Calculated properties

Within r2SCAN+rVV10, MnPa2S6 [No. 58] is found to have a spacing between the uppermost valence band and the next one of like spin of 0.25 eV.

GdKMnSe3 [No. 63] was studied in r2SCAN+rVV10, where its spacing between the uppermost valence band and the next one of like spin equals 0.00 eV.

Within r2SCAN, CuAuF5 [P-1] is found to have a spacing between the uppermost valence band and the next one of like spin of 0.63 eV.

Within r2SCAN+rVV10, Cl6CsHTc [No. 8] is found to have a spacing between the uppermost valence band and the next one of like spin of 0.16 eV.

Ba2Br8Pa [No. 12] was studied in r2SCAN+rVV10, where its spacing between the uppermost valence band and the next one of like spin equals 1.92 eV and its energy offset to the valence-band maximum of the other spin channel equals 1.95 eV.

F15MnNa5Zr2 [No. 63] was studied in r2SCAN+U, where its spacing between the uppermost valence band and the next one of like spin equals 0.50 eV.

Within r2SCAN, K2O6PuTm [No. 225] is found to have a spacing between the uppermost valence band and the next one of like spin of 0.00 eV.

Within r2SCAN+U, F6LuMn [No. 139] is found to have a spacing between the uppermost valence band and the next one of like spin of 1.64 eV.

Within r2SCAN+rVV10, BiMnRb [No. 129] is found to have a spacing between the uppermost valence band and the next one of like spin of 0.00 eV.

Rb2GdDyO4 [P-3m1] was studied in r2SCAN, where its spacing between the uppermost valence band and the next one of like spin equals 0.00 eV.

α-NaFeO2 [R-3m] was studied in r2SCAN+U, where its spacing between the uppermost valence band and the next one of like spin equals 0.00 eV.

Ce2Rb3S6Tb [No. 12] was studied in r2SCAN+rVV10, where its spacing between the uppermost valence band and the next one of like spin equals 0.00 eV and its energy offset to the valence-band maximum of the other spin channel equals 2.03 eV.

AgCeSeTe [No. 166] was studied in r2SCAN+rVV10, where its spacing between the uppermost valence band and the next one of like spin equals 0.05 eV.

VBr4 [P-42m] was studied in r2SCAN+U+rVV10, where its spacing between the uppermost valence band and the next one of like spin equals 0.92 eV.

Within r2SCAN+U, CoO6Pd3 [No. 65] is found to have a spacing between the uppermost valence band and the next one of like spin of 0.43 eV.

Within r2SCAN+U+rVV10, Cl8Co2CsPu [No. 155] is found to have a spacing between the uppermost valence band and the next one of like spin of 0.22 eV and an energy offset to the valence-band maximum of the other spin channel of 1.12 eV.

Within r2SCAN+U, K2Co(H2P2O7)2·2H2O [No. 2] is found to have a spacing between the uppermost valence band and the next one of like spin of 0.04 eV and an energy offset to the valence-band maximum of the other spin channel of 0.55 eV.

CsGdHgS3 [No. 63] was studied in r2SCAN+rVV10, where its spacing between the uppermost valence band and the next one of like spin equals 0.01 eV.

Ba3Cl2O5Re [No. 63] was studied in r2SCAN, where its spacing between the uppermost valence band and the next one of like spin equals 0.00 eV.

Within r2SCAN+rVV10, BaCl6PuRb [No. 163] is found to have a spacing between the uppermost valence band and the next one of like spin of 0.00 eV and an energy offset to the valence-band maximum of the other spin channel of 2.54 eV.

Pa3PuN7 [Cmcm] was studied in r2SCAN, where its spacing between the uppermost valence band and the next one of like spin equals 0.11 eV.

AgBr3ClCs2 [No. 38] was studied in r2SCAN+rVV10, where its spacing between the uppermost valence band and the next one of like spin equals 0.76 eV.

Br2Cl4Rb2W [No. 139] was studied in r2SCAN+U+rVV10, where its spacing between the uppermost valence band and the next one of like spin equals 0.00 eV.

MnS4Zn3 [No. 31] was studied in r2SCAN, where its spacing between the uppermost valence band and the next one of like spin equals 0.00 eV.